At the DFT (r2SCAN) level, Ti₂Mn₂RuIrSi₂ in P4̄m2 shows a mean Bader basin volume (Ti) of 8.5 Å³, a mean Bader basin volume (Mn) of 11.6 Å³, a mean Bader basin volume (Ru) of 17.0 Å³, a mean Bader basin volume (Ir) of 19.7 Å³ and a mean Bader basin volume (Si) of 12.1 Å³.
At the DFT (PBEsol) level, K₃FeO₄ in I4/mmm shows a net moment of 0.6 μB/atom.
At the hybrid DFT (HSE06) level, LaCoGe in P4/nmm (spins antiparallel between neighbouring (100) planes) shows a density of states within about 0.4 eV of the Fermi level of 0.480 states/eV per atom and a largest spin moment on one atom of 1.752 μB.
At the DFT (PBEsol) level, PtNi in Pmmn (uniaxial ε_[001] = +2%, ε_⊥ = 0) shows a net moment of 0.5 μB/atom. When unstrained PtNi (disordered, Fm-3m) is measured, the saturation moment per atom is 0.25 μB (disordered, vibrating sample magnetometer).
According to r2SCAN+rVV10, Rb₂Mn₃Se₄ in Ibam has a highest phonon frequency of 263 cm-1, a highest longitudinal phonon frequency at gamma of 263 cm-1, a mean phonon frequency of 131 cm-1, a Debye temperature of the mean phonon frequency of 252 K, a widest phonon gap of 0 cm-1 and a zero point energy of 24.4 meV/atom.
According to DFT (r2SCAN), RbTlO2 in R-3m has a static permittivity of 13.
At the r2SCAN+rVV10 level, CsAgAl₂Br₈ in P3̄ shows an electrons per atom (filled shells, Cs 5p) of 6.0, a band centre from the valence band top (filled shells, Cs 5p) of -6.99 eV, an electrons per atom (filled shells, Ag 4d) of 9.9, a band centre from the valence band top (filled shells, Ag 4d) of -1.79 eV, an electrons per atom (filled shells, Al 3p) of 1.6 and an electrons per atom (filled shells, Br 4p) of 5.4.
At the r2SCAN shifted to the HSE06 gap level, TlAsS₂O₈ in R3̄ shows a refractive index at 589 nm (across c) of 1.91 and a refractive index at 589 nm (along c) of 1.92.
At the PET-OMAD-S (machine-learned potential) level, Ti₂NbC₂Si in P6₃mc shows a lowest optical phonon at the zone centre (negative if imaginary) of 83.22 cm⁻¹.
At the DFT (r2SCAN) level, Mn6FeIr4Ga in I-4m2 shows an energy of formation of -0.4 eV/atom.
At the hybrid DFT (HSE06) level, KYCu₂As₂ in P3̄m1 shows a calculated band gap of 0.0 eV.
At the DFT (r2SCAN) level, GdAu₂(SO₄)₄ in C2/m shows an other spins edge below the valence band top of 1.51 eV and an other spins edge above the conduction band bottom of 0.01 eV.